Calculated properties

r²SCAN run on Nb₂O₆Sn (space group C2/c), (110) surface plane, terminated by O over Sn, a half layer of O, Nb, 2 O and O, from the bulk band edges finished: surface EA = 3.8 eV
LDA run on Al₄As₂InSb₃ (space group Cm), (010) surface plane, film 6.4 angstroms in thickness finished: surface EA = 5.0 eV
r²SCAN run on N₃ScW (space group P2₁/m), (001) surface plane, terminated by N over W, from the bulk band edges finished: surface EA = 4.4 eV
HSE06 run on La3VO5(OH)3 (space group P21/m), (001) surface, ending in 2 O over OH3, from the bulk band edges finished: surface EA = 1.2 eV
HSE06 run on GaO₃Sc (space group C2/c), (001) surface plane, terminated by 3 O over Ga, from the bulk band edges finished: surface EA = 2.3 eV
HSE06 run on O₇Sc₂Zr₂ (space group C2/m), (111) surface plane, terminated by O over O and Sc, from the bulk band edges finished: surface EA = 1.5 eV
r2SCAN+D3(BJ) run on SSeSn (space group P6₃mc), sheet, 4 ML (remark: doubtful) finished: surface EA = 6.1 eV
r2SCAN+D4 run on In₂S₂Se (space group R3̄m), sheet, 2 ML (remark: doubtful: the cells may differ in a second way, such as a distortion that only some of them made, so their differences needn't come from the stated change) finished: surface EA = 5.5 eV
r2SCAN+rVV10 run on Ba4As2Te (space group I41/amd), (001) surface, ending in half a plane of Te over 2 Ba, from the bulk band edges finished: surface EA = 2.2 eV
r²SCAN run on GeO₄Si (space group P3₁21), (011̄1) surface plane, terminated by a half layer of GeO₂ over GeO₂ and Si, from the bulk band edges finished: surface EA = 3.4 eV
HISS run on half-Heusler GePdZr (space group F4̄3m), (110) surface plane, film 8.6 angstroms in thickness finished: surface EA = 3.6 eV
HSE06 run on As₂Ba (space group Pc), (001) surface plane, terminated by Ba over BaAs, from the bulk band edges finished: surface EA = 2.6 eV